[PBEsol] Bi2CaS4 (space group I422) (remark: doubtful: the gap is so narrow that the bands may be inverted): hole eff. mass (directional harmonic avg.) = 0.821 m_0
[r2SCAN] Ir7Ca3B2 (space group R-3m): B-site field-gradient asymmetry parameter = 0.00, size of the B NMR quadrupolar coupling CQ = 0.644 MHz, highest nuclear quadrupole resonance frequency of boron = 0.322 MHz
[r2SCAN+rVV10] tetragonal InGaP2(112) [zincblende (110)]/cubic SiC2N4(110): ideal work of separation (W_sep) = 0.11 J/m2, shortest film–substrate distance = 1.88 angstrom, interface dipole potential step ΔV = -0.35 eV
[r2SCAN shifted to the HSE06 gap + spin-orbit coupling] Ba2SiPo2S2 (space group P21/m): calculated absorption onset energy minus bandgap = 0.42 eV, direct absorption onset at α = 10 μm⁻¹ = 2.23 eV, direct absorption coefficient at 589 nm = 5.5 per μm, ideal solar cell efficiency η (thickness L = 0.5 μm, direct absorption) = 21.0 %
[HSE06] CoB2O4 (space group C2/c) (remark: not the ground state): calculated electronic band gap = 3.98 eV
[r2SCAN] HfAlCuS4 (space group Imma): highest lattice vibrational frequency = 419 cm^-1, highest long-wavelength LO phonon frequency ωLO = 417 cm^-1, mean vibrational frequency = 222 cm^-1, Debye temperature from the mean lattice vibrational frequency = 425 K, widest phononic band gap = 0 cm^-1, zero-point vibrational energy = 41.2 meV per atom
[HSE06] CaF2 (space group Fm-3m), O on F's site next to a vacancy of Ca (remark: O_F–v_Ca(-3) may not be converged; O_F–v_Ca can rearrange into a lower defect; shallow levels aren't counted): lowest stable charge state = -3 e
[r2SCAN] LaRhSi2 (space group Pnma): volume-specific absorption cross-section σ_abs/V of a small sphere in H₂O (400–700 nm) = 16 μm²/μm³, volume-specific absorption cross-section σ_abs/V of a small sphere in H₂O (700–1350 nm) = 5.3 μm²/μm³
[r2SCAN] EuCs2F5 (space group C2/m), 151Eu Mössbauer parameters: isomer shift at Eu nuclei (EuF3 standard) = 2.2 mm/s
[r2SCAN] Y6GeAs2Se3 (space group C2/m): reflectivity at 450 nm = 29 %, reflectivity at 550 nm = 27 %, reflectivity at 633 nm = 28 %, reflectivity at 650 nm = 27 %
[r2SCAN+rVV10 with HSE06 band edges] bcc Li(100)/aragonite-type LaBO3(101) contact (remark: this method failed a lab check: a barrier's change between two metals on one substrate): n-type Schottky barrier height = 1.12 eV, p-type Schottky barrier height = 5.61 eV
[r2SCAN with HSE06 band edges] ZrO2 (space group Pca21), interstitial Ru atom (remark: further charges may be stable): ZPL position for hole capture by a center of charge 0 = 3.36 eV, reorganization energy for hole capture by the q = 0 defect = 0.94 eV, mean energy of the phonons coupled to hole capture by a centre of charge 0 = 60 meV, lower-bound estimate of the Huang–Rhys parameter S for hole trapping in charge state 0 = 15.7, luminescence band maximum for radiative capture of a hole by the defect with charge 0 = 2.42 eV
[r2SCAN] SnCaSe3 (space group Pnma): cell volume per atom = 26.0 A^3/atom
[PBEsol] Zn2CdTe3 (space group Cc), (001) biaxial strain, ε∥ = +1.5%, ε⊥ = 0 (remark: without LO-TO splitting): top zone-centre optical mode = 172 cm^-1
[r2SCAN+rVV10] CaGeTe2 (space group Pm): C46 = 3.0 GPa
[r2SCAN+rVV10] P6/mmm YSi2(10-10) on P-4m2 AlGaAs2(112) [zincblende (110)], fit 4 (remark: this method failed a lab check: work of separation): ideal work of separation (W_sep) = 0.902 J/m2
[r2SCAN+rVV10] HgMg3Se4 (space group P-43m), (110) surface plane, MgHgSe2 termination above Mg2Se2 and, on the other side, Mg2Se2 termination above MgHgSe2: mean surface excess energy per unit area = 0.55 J/m2, position of filled surface states above the valence band edge = 0.15 eV, average isotropic surface stress (positive = tensile) = 0.2 N/m
[HSE06] Ba0.246Sr0.754O (space group Fm-3m), random alloy: calculated electronic band gap = 4.19 eV
[r2SCAN+rVV10 with HSE06 band edges] SnO/WSi2N4 van der Waals heterostructure: conduction band offset Ec(SnO) − Ec(WSi2N4) = 0.858 eV
[r2SCAN+rVV10] P43212 Cu2S(101) on P4mm BaTiO3(100): ideal work of separation (W_sep) = 0.680 J/m2, shortest film–substrate distance = 1.87 angstrom, interface dipole potential step ΔV = 2.33 eV
[LDA+SOC] VHfTe4 (space group P-3m1), m/n superlattice, m = 1, n = 1: total magnetic moment per atom = 0.20 Bohr magnetons per atom
[rVV10] Lu2Br5 (space group P21/m), +3% uniaxial deformation along [010], cell otherwise fixed: E(ε) − E(0) = 5.254 meV per atom, longitudinal stress in uniaxial tension (+) or compression (−) = 1.855 GPa
[r2SCAN+rVV10 with HSE06 band edges] Sb2Se3 (space group C2/m), Al on the Sb site, 4i site at (0.3, 0, 0.86), under the growth conditions most favorable for the defect (remark: further charges may be stable): formation energy for EF in the middle of the band gap = -0.01 eV
[r2SCAN with HSE06 band edges] SrAl2O4 (space group P63), Pm on Sr's site, site 2b at 1/3 2/3 0.48 (remark: further charges may be stable): number of unpaired electrons outside 4f shells in charge state +1 = 0.00, number of unpaired electrons outside 4f shells in charge state 0 = 1
[r2SCAN] TiFeRhSi (space group F-43m): cell volume per atom = 12.8 A^3/atom
[r2SCAN + spin-orbit coupling] TaLiO3 (space group Cmcm), free holes: Seebeck coefficient at 900 K and a carrier concentration of 1e+18 cm⁻³ = 836 μV K⁻¹, Seebeck coefficient at 900 K and a carrier concentration of 1e+19 cm⁻³ = 638 μV K⁻¹, Seebeck coefficient at 900 K and a carrier concentration of 1e+20 cm⁻³ = 440 μV K⁻¹, Seebeck coefficient at 900 K and a carrier concentration of 1e+21 cm⁻³ = 250 μV K⁻¹
[HSE06] UGaSr2O6 (space group P21/c): maximum absolute local magnetic moment on U (atomic-sphere integration) = 0.87 μ_B
[r2SCAN + spin-orbit coupling] MoTeO6 (space group R-3), free holes: Seebeck coefficient at 600 K and a carrier concentration of 1e+18 cm⁻³ = 816 μV K⁻¹, Seebeck coefficient at 600 K and a carrier concentration of 1e+19 cm⁻³ = 617 μV K⁻¹, Seebeck coefficient at 600 K and a carrier concentration of 1e+20 cm⁻³ = 419 μV K⁻¹, Seebeck coefficient at 600 K and a carrier concentration of 1e+21 cm⁻³ = 223 μV K⁻¹
[r2SCAN+U] Cu16In7SbO32 (space group C2): maximum on-site magnetic moment = 0.63 μ_B, spontaneous magnetization = 0.00 T, energy change from FM to the most stable non-FM ordering = -3 meV per magnetic atom
[r2SCAN] GaInPd4La2 (space group P-3m1): Ga 4p projected DOS at the Fermi level (states/eV per Ga atom) = 0.62
[r2SCAN+U] AlCuLaSrO5 (space group Pbcm): energy above hull (E_hull) = 32 meV per atom, crystallographic density Dx = 5.52 g/cm^3
[r2SCAN + spin-orbit coupling] AgNO3 (space group R3c), electron carriers: maximum S²σ/τ at 300 K = 7.8 ×10¹⁰ W/(m K² s), maximum S²σ/τ at 600 K = 21 ×10¹⁰ W/(m K² s), maximum S²σ/τ at 900 K = 35 ×10¹⁰ W/(m K² s)